We ran r2SCAN+rVV10 on monoclinic MnBaSiSe4 (No. 11) and found that its magnetic moment is 0.00 μB per atom.
We ran r2SCAN+U on monoclinic Li3NiP2O8 (No. 12) and found that its magnetic moment is 0.07 μB per atom.
When trigonal CoTiS2 (No. 162) is calculated with WC, the magnetic moment is 0.59 μB per atom.
We ran r2SCAN on CaZr(BO3)2 (R-3) and found that its magnetic moment is 0.00 μB per atom.
We ran r2SCAN+U on LiGaO2 (Pnma) and found that its magnetic moment is 0.00 μB per atom.
We ran LDA on rhombohedral Ga3Ni4Ge4 (No. 166) and found that its magnetic moment is 0.00 μB per atom.
We ran r2SCAN on Dy2IrAu (Fm-3m) (remark: 4f moments left out) and found that its magnetic moment is 0.00 μB per atom.
We ran r2SCAN on monoclinic Pt2Y6S (No. 14) and found that its magnetic moment is 0.13 μB per atom.
When VMoAu (C2/m) is calculated with r2SCAN, the magnetic moment is 0.00 μB per atom.
When Tl3Hf4Zr2N4 (P-6m2) is calculated with r2SCAN, the magnetic moment is 0.00 μB per atom.
When monoclinic OsLa4Si (No. 15) is calculated with r2SCAN (remark: the magnetic order is undecided), the magnetic moment is 0.09 μB per atom.
We ran r2SCAN+rVV10 on monoclinic Ag2Ba3S4 (No. 12) and found that its magnetic moment is 0.00 μB per atom.
We ran mBEEF on rhombohedral AlNiSc2O6 (No. 146) and found that its magnetic moment is 0.10 μB per atom.
When tetragonal Pd6FeSb (No. 123) is calculated with PBEsol, the magnetic moment is 0.57 μB per atom.
When rhombohedral IrEuGe2 (No. 166) is calculated with optB86b-vdW+U, the magnetic moment is 1.74 μB per atom.
When Mn2Ni9Ir (P4/mmm) is calculated with r2SCAN, the magnetic moment is 1.27 μB per atom.